With r2SCAN+rVV10, we obtain for trigonal NiAlAsSe (P-3m1, No. 164) a volume of the conventional unit cell of 148.4 Å³ and a number of atoms in the cell of 8.